Within r2SCAN+rVV10, Ca₂OI₂ in R-3m, no. 166 is found to have a unit-cell volume (hexagonal axes, Z = 3) of 399.8 Å³ and a volume per atom of 26.65 Å³.

HgBa₂Ge₂ in Cmmm, no. 65 was studied in DFT-r2SCAN, where its unit cell volume (10 atoms) equals 324.6 Å³ and its volume per atom equals 32.46 Å³.

PtPdAs in P-62m, no. 189 was studied in DFT-r2SCAN, where its unit cell volume (9 atoms) equals 144.3 Å³.

Within MACE-MPA-0 (machine-learned potential), YGe₃ in Cmcm, no. 63 is found to have a volume of the conventional unit cell (16 atoms) of 337.9 Å³.

Within SevenNet-0 (machine-learned potential), CaNb₂O₆ (calcium metaniobate) in Fm-3m, no. 225 is found to have a unit cell volume of 509.2 Å³ and a number of atoms in the cell of 36.

MnP-type ruthenium monophosphide was studied in DFT-r2SCAN, where its cell volume equals 107.8 Å³, its number of formula units Z equals 4 and its volume per atom equals 13.48 Å³.

Within r2SCAN+rVV10, RuCo₂O₆ in R-3, no. 148 is found to have a unit cell volume (hexagonal axes, 27 atoms) of 275.9 Å³.

LiTi2TaN4 in Pmma was studied in DFT-r2SCAN, where its cell volume equals 152.2 Å³ and its number of atoms in the cell equals 16.

Sn₂GaAu₂ in Cmc2₁, no. 36 was studied in DFT-PBEsol, where its unit cell volume (20 atoms) equals 473.4 Å³.

Within DFT-PBEsol, Be₅W₂B₄ in Fmmm, no. 69 is found to have a conventional cell volume of 375.3 Å³, a number of atoms in the cell of 44 and a volume per atom of 8.530 Å³.

anticotunnite disodium sulfide was studied in PET-OMAD-S (machine-learned potential), where its unit cell volume (Z = 4) equals 253.1 Å³ and its volume per atom equals 21.09 Å³.

Ba2MgTe2Cl2 in I4/mmm was studied in DFT-PBEsol, where its unit cell volume equals 490.2 Å³ and its number of atoms in the cell equals 14.

Within DFT-r2SCAN, Ta₅HfN₃ in Cm, no. 8 is found to have a cell volume V (Z = 2) of 243.7 Å³ and a volume per atom of 13.54 Å³.

Within DFT-r2SCAN, ordered PbSe₀.₇₅S₀.₂₅ in Pm-3m, no. 221 is found to have a cell volume of 228.9 Å³, a number of atoms in the cell of 8 and a volume per atom of 28.62 Å³.

Within DFT-r2SCAN, Zr₅Hf₂Sc₂ in C2/m, no. 12 is found to have a unit-cell volume (Z = 2) of 419.9 Å³.

Within DFT-r2SCAN, GaAu₅Ag in P4/mmm, no. 123 is found to have a conventional cell volume of 126.1 Å³ and a number of formula units Z of 1.

Within MACE-MPA-0 (machine-learned potential), WC-type molybdenum monocarbide is found to have a volume of the unit cell (Z = 1) of 20.56 Å³.

Within revPBE, NbIr3 in Pm-3m is found to have a unit cell volume (4 atoms) of 60.84 Å³.

Within HSE06+D3(BJ), SnNI in P4/nmm, no. 129 is found to have a cell volume V of 130.0 Å³ and a number of formula units Z of 2.

HgAgPO₄ in Fdd2, no. 43 was studied in DFT-r2SCAN, where its volume of the unit cell equals 767.2 Å³ and its number of formula units Z equals 8.

Within DFT-PBEsol, Heusler Ni2MnSn in Fm-3m is found to have a conventional cell volume of 211.8 Å³ and a number of atoms in the cell of 16.

Ba₂B₃S₆Cl in R32, no. 155 was studied in DFT-HSE06, where its unit cell volume (hexagonal axes) equals 2084 Å³ and its number of formula units Z equals 6.

Within DFT-PBEsol, Ga₃InSb₄ in Pmm2, no. 25 is found to have a unit cell volume of 239.8 Å³, a number of formula units Z of 1 and a volume per atom of 29.98 Å³.

ZrLa₃O in Pm-3m, no. 221 was studied in r2SCAN+rVV10, where its volume of the conventional unit cell (Z = 1) equals 129.9 Å³.